Calculations on Sc2MoB6 in P6/mmm with r2SCAN yield a C_abs/V of a small sphere in water (400–700 nm) of 15 μm²/μm³ and a C_abs/V of a small sphere in water (700–1350 nm) of 5.2 μm²/μm³.

With r2SCAN, we obtain for MgIn3Sn3 in R-3 a C_abs/V of a small sphere in water (400–700 nm) of 4.0 μm²/μm³ and a C_abs/V of a small sphere in water (700–1350 nm) of 1.1 μm²/μm³.

With r2SCAN, we obtain for SrAuIn5 in P4/mmm a C_abs/V of a small sphere in water (400–700 nm) of 13 μm²/μm³ and a C_abs/V of a small sphere in water (700–1350 nm) of 3.1 μm²/μm³.

With r2SCAN, we obtain for the thorium platinum silicide ThPt3Si in I4mm a C_abs/V of a small sphere in water (400–700 nm) of 13 μm²/μm³ and a C_abs/V of a small sphere in water (700–1350 nm) of 5.2 μm²/μm³.

With r2SCAN, we obtain for the zirconium gold germanide Zr3Au4Ge2 in P-62m a C_abs/V of a small sphere in water (400–700 nm) of 10 μm²/μm³ and a C_abs/V of a small sphere in water (700–1350 nm) of 4.7 μm²/μm³.

Calculations on Sc3MgAg2 in P4/mmm with r2SCAN yield a C_abs/V of a small sphere in water (400–700 nm) of 28 μm²/μm³ and a C_abs/V of a small sphere in water (700–1350 nm) of 8.7 μm²/μm³.

Calculations on intermetallic Ag4Zn5Ga in P4/mmm with r2SCAN yield a C_abs/V of a small sphere in water (400–700 nm) of 8.4 μm²/μm³ and a C_abs/V of a small sphere in water (700–1350 nm) of 1.5 μm²/μm³.

Calculations on MgAg4Ga2 in I4/mmm with r2SCAN yield a C_abs/V of a small sphere in water (400–700 nm) of 11 μm²/μm³ and a C_abs/V of a small sphere in water (700–1350 nm) of 2.2 μm²/μm³.

Calculations on Ca3Au4Ga7 in C2/m with r2SCAN yield a C_abs/V of a small sphere in water (400–700 nm) of 16 μm²/μm³ and a C_abs/V of a small sphere in water (700–1350 nm) of 3.2 μm²/μm³.

With r2SCAN, we obtain for Cu9S8 in Fm-3m a C_abs/V of a small sphere in water (400–700 nm) of 39 μm²/μm³ and a C_abs/V of a small sphere in water (700–1350 nm) of 18 μm²/μm³.

Calculations on intermetallic BaMgZn2In2 in P-3m1 with r2SCAN yield a C_abs/V of a small sphere in water (400–700 nm) of 12 μm²/μm³ and a C_abs/V of a small sphere in water (700–1350 nm) of 4.7 μm²/μm³.

With r2SCAN, we obtain for Cu3Au-type PtCu3 a C_abs/V of a small sphere in water (400–700 nm) of 18 μm²/μm³ and a C_abs/V of a small sphere in water (700–1350 nm) of 4.5 μm²/μm³.

With r2SCAN, we obtain for the copper palladium selenide CuPd4Se8 in R-3m a C_abs/V of a small sphere in water (400–700 nm) of 21 μm²/μm³ and a C_abs/V of a small sphere in water (700–1350 nm) of 4.5 μm²/μm³.

With r2SCAN, we obtain for the tantalum vanadium boride Ta2VB6 in P6/mmm a C_abs/V of a small sphere in water (400–700 nm) of 20 μm²/μm³ and a C_abs/V of a small sphere in water (700–1350 nm) of 2.8 μm²/μm³.

Calculations on the lanthanum nickel ruthenium silicide La2Ni3RuSi4 in P-4m2 with r2SCAN yield a C_abs/V of a small sphere in water (400–700 nm) of 17 μm²/μm³ and a C_abs/V of a small sphere in water (700–1350 nm) of 6.3 μm²/μm³.

Calculations on intermetallic Sc2HfIr in Cmcm with r2SCAN yield a C_abs/V of a small sphere in water (400–700 nm) of 18 μm²/μm³ and a C_abs/V of a small sphere in water (700–1350 nm) of 5.3 μm²/μm³.

Calculations on intermetallic LaMg11Al in C2/m with r2SCAN yield a C_abs/V of a small sphere in water (400–700 nm) of 11 μm²/μm³ and a C_abs/V of a small sphere in water (700–1350 nm) of 2.4 μm²/μm³.

Calculations on intermetallic ZrAg2Zn in P4mm with r2SCAN yield a C_abs/V of a small sphere in water (400–700 nm) of 23 μm²/μm³ and a C_abs/V of a small sphere in water (700–1350 nm) of 5.2 μm²/μm³.

With r2SCAN+rVV10, we obtain for the rubidium cadmium arsenide RbCd4As3 in R-3m a C_abs/V of a small sphere in water (400–700 nm) of 7.6 μm²/μm³ and a C_abs/V of a small sphere in water (700–1350 nm) of 2.4 μm²/μm³.

Calculations on intermetallic Sr3Pd2Au3 in Cmcm with r2SCAN yield a C_abs/V of a small sphere in water (400–700 nm) of 25 μm²/μm³ and a C_abs/V of a small sphere in water (700–1350 nm) of 9.6 μm²/μm³.

With r2SCAN, we obtain for the lithium rhodium hydride LiRhH3 in Pm-3m a C_abs/V of a small sphere in water (400–700 nm) of 43 μm²/μm³ and a C_abs/V of a small sphere in water (700–1350 nm) of 7.0 μm²/μm³.

With r2SCAN, we obtain for SrMnCuAs2 in I-4m2 a C_abs/V of a small sphere in water (400–700 nm) of 12 μm²/μm³ and a C_abs/V of a small sphere in water (700–1350 nm) of 12 μm²/μm³.

Calculations on intermetallic Mn2VGa in Fm-3m with r2SCAN yield a C_abs/V of a small sphere in water (400–700 nm) of 12 μm²/μm³ and a C_abs/V of a small sphere in water (700–1350 nm) of 5.1 μm²/μm³.

Calculations on intermetallic CaY5Al4 in P4/mmm with r2SCAN yield a C_abs/V of a small sphere in water (400–700 nm) of 16 μm²/μm³ and a C_abs/V of a small sphere in water (700–1350 nm) of 4.3 μm²/μm³.

With r2SCAN, we obtain for intermetallic Sc2MgPt2 in Immm a C_abs/V of a small sphere in water (400–700 nm) of 20 μm²/μm³ and a C_abs/V of a small sphere in water (700–1350 nm) of 6.1 μm²/μm³.

Calculations on Sc2RuAl in P4/mmm with r2SCAN yield a C_abs/V of a small sphere in water (400–700 nm) of 12 μm²/μm³ and a C_abs/V of a small sphere in water (700–1350 nm) of 5.8 μm²/μm³.

Calculations on the zirconium iridium silicide Zr2IrSi2 in C2/m with r2SCAN yield a C_abs/V of a small sphere in water (400–700 nm) of 12 μm²/μm³ and a C_abs/V of a small sphere in water (700–1350 nm) of 4.8 μm²/μm³.

With r2SCAN, we obtain for intermetallic LaYIn6 in P-6m2 a C_abs/V of a small sphere in water (400–700 nm) of 13 μm²/μm³ and a C_abs/V of a small sphere in water (700–1350 nm) of 2.7 μm²/μm³.

Calculations on NaMo3Se3 in P63/m with r2SCAN yield a C_abs/V of a small sphere in water (400–700 nm) of 5.7 μm²/μm³ and a C_abs/V of a small sphere in water (700–1350 nm) of 1.0 μm²/μm³.

With r2SCAN, we obtain for intermetallic Sr3Pd2Cu3 in Cmcm a C_abs/V of a small sphere in water (400–700 nm) of 26 μm²/μm³ and a C_abs/V of a small sphere in water (700–1350 nm) of 8.6 μm²/μm³.

Calculations on intermetallic NiAl5 in P4/mmm with r2SCAN yield a C_abs/V of a small sphere in water (400–700 nm) of 5.5 μm²/μm³ and a C_abs/V of a small sphere in water (700–1350 nm) of 1.7 μm²/μm³.

Calculations on ZrAl2B6 in P6/mmm with r2SCAN yield a C_abs/V of a small sphere in water (400–700 nm) of 15 μm²/μm³ and a C_abs/V of a small sphere in water (700–1350 nm) of 6.3 μm²/μm³.